First-principles data

Calculations on TlHSO4 [P21/c, No. 14] with r2SCAN+rVV10 yield a calculated least direct gap with spin-orbit coupling of 4.79 eV. With DFT (r2SCAN), we obtain for Al2Ga2MgSr [P-3m1, No. 164] a width of hyperbolic range of 0.00 eV and a mean interband ε2 from 800 to 2500 nm of 23. Calculations on CuAgAu2 [Pmm2] with DFT (r2SCAN) yield a volume of 16.1 Å³/atom. With DFT (PBEsol), we obtain for ScMgNS [P4/mmm, No. 123] (remark: doubtful: two programs disagree under PBEsol) a mean electronic relative permittivity of 9.918 and a long-wavelength refractive index (mean over directions) of 3.149. With DFT (r2SCAN), we obtain for AlZn2Ti [P4/mmm, No. 123] a plasma frequency of 4.68 eV, a rms Fermi velocity of 5.89 ×10⁵ m/s, a resistivity times mean free path of 14.3 ×10⁻¹⁶ Ω m², a lowest plasma frequency of 4.23 eV, a highest plasma frequency of 4.89 eV and a resistivity times mean free path along best axis of 13.0 ×10⁻¹⁶ Ω m². Calculations on Zn5MgBa6 [Cmmm, No. 65] with DFT (r2SCAN) yield a nearest neighbours (Ba–Zn) of 3.49 Å and a nearest neighbours (Ba–Mg) of 3.64 Å. Calculations on Al2GaScN4 [Cmmm, No. 65] (+2.4% uniaxial strain along [100], other dimensions held) with TM yield an energy relative to the unstrained cell of 7.544 meV/atom and a uniaxial stress, positive in tension of 10.85 GPa. With DFT (r2SCAN), we obtain for K3Na(TeO3)2 [P-3] a magnetic moment of 0.00 μB/atom. With hybrid DFT (HSE06), we obtain for the tetradymite-type Sb2Te2Se (0001) surface [R-3m, No. 166] (Te termination above Sb, from the bulk band edges) a surface ionization energy of 4.73 eV. With r2SCAN+rVV10, we obtain for 50.4In2O3·33.1ZnO·7.1Ga2O3·9.4SnO2 glass (remark: a learned potential made the glass) a Cahill-Pohl minimum thermal conductivity at 300 K of 0.92 W/(m K), a Cahill-Pohl minimum thermal conductivity at high temperature of 1.0 W/(m K), a longitudinal speed of sound of 5.10 km/s and a transverse speed of sound of 2.56 km/s. Calculations on Cu12BaSi6 [R-3m, No. 166] with DFT (r2SCAN) yield an absorption of a small sphere in water (400 to 700 nm) of 17 μm²/μm³ and an absorption of a small sphere in water (700 to 1350 nm) of 6.2 μm²/μm³. Calculations on Mn2ZnTe4 [Fd-3m, No. 227] with r2SCAN + spin-orbit coupling yield an orbital moments (spins along a, Mn) of 0.036 μB and an orbital moments (spins along a, Te) of 0.019 μB.